First-principles data

r2SCAN+rVV10 predicts that La$_2$LiRbS$_4$ (space group No. 63) has a hull distance of 5 meV/atom, an atomization energy per atom of 5.07 eV/atom and a ρ of 3.83 g/cm³. DFT (r2SCAN) gives Al$_7$GaN$_8$ (space group No. 8) an elastic stiffness constant C$_{11}$ of 392 GPa, an elastic stiffness constant C$_{12}$ of 104 GPa, an elastic stiffness constant C$_{13}$ of 104 GPa, an elastic stiffness constant C$_{22}$ of 402 GPa, an elastic stiffness constant C$_{23}$ of 138 GPa and an elastic stiffness constant C$_{33}$ of 402 GPa. hybrid DFT (HSE06) gives the $\mathrm{F_{Se}}$ defect in tetragonal silver indium diselenide (remark: further charges may be stable) an E(0/+) - E$_{VBM}$ of 0.92 eV and an E$_{CBM}$ - E(0/+) of 0.01 eV. r2SCAN+U gives V$_2$MnAgO$_7$ (space group No. 5) (at 300 K) an a-axis lattice thermal conductivity of 1.1 W m-1 K-1, a lattice thermal conductivity along the b axis of 1.0 W m-1 K-1 and a κ$_{lat}$ (c axis) of 1.4 W m-1 K-1.